First-principles data

crystal & space group & case & method & remark & result \\
\hline
G-phase Sc$_6$Ni$_{16}$Si$_7$ & - & - & r2SCAN & - & heat of formation -0.77 eV per atom \\
cubic LaYMgIn & F$\bar{4}$3m, no. 216 & - & r2SCAN & - & La 5d projected DOS at the Fermi level (states/eV per La atom) 1.09; La 4f projected DOS at the Fermi level (states/eV per La atom) 0.098; Y 4d projected DOS at the Fermi level (states/eV per Y atom) 1.20; In 5s projected DOS at the Fermi level (states/eV per In atom) 0.026; In 5p projected DOS at the Fermi level (states/eV per In atom) 0.079 \\
orthorhombic Sr$_3$Ir$_2$In$_3$ & Cmcm, no. 63 & - & r2SCAN & - & ε$_1$ at 633 nm -0.79; ε″(633 nm) 14 \\
orthorhombic BaCa$_2$PdO$_5$ & Immm, no. 71 & - & r2SCAN & has imaginary modes; without LO-TO splitting & highest phonon wavenumber at q = 0 (without LO–TO splitting) 632 cm^-1 \\
hexagonal YRhIn & P$\bar{6}$2m, no. 189 & (10$\bar{1}$0)-oriented surface, top layer Y, then Rh & r2SCAN & - & work function φ 3.31 eV \\
monoclinic AgAuSe$_2$ & P2$_1$/c, no. 14 & - & r2SCAN & - & heat of formation -0.12 eV per atom \\
orthorhombic Mn$_3$Sn$_2$ & Pnma, no. 62 & - & r2SCAN & - & B$_0$ 67 GPa \\
Cs2BeTiS4 & Fddd & - & r2SCAN+rVV10 & - & effective hole mass parallel to a 0.70 m0; m*$_h$,b 1.9 m0; hole eff. mass (c direction) 36 m0 \\
santite (KB$_5$O$_6$(OH)$_4$·2H$_2$O) & - & - & r2SCAN and r2SCAN+rVV10 & - & largest component of the Pockels tensor 1.10 pm/V; largest product of the cubed refractive index and the Pockels coefficient 3.35 pm/V; maximum electro-optic figure of merit n³r/ε (ε along the field) 0.75 pm/V \\
monoclinic HgSnS & P2$_1$/m, no. 11 & (101)-oriented surface & r2SCAN+rVV10 & - & surface energy per unit area 0.24 J m⁻² \\
tetragonal BaZnGa$_3$ & I4mm, no. 107 & - & r2SCAN & - & lowest zone-center optical phonon frequency (negative if imaginary) 70.19 cm^-1 \\
triclinic Bi$_3$SbO$_7$ & P$\bar{1}$, no. 2 & (110)-oriented surface & r2SCAN & may be polar & surface energy per unit area 0.72 J m⁻² \\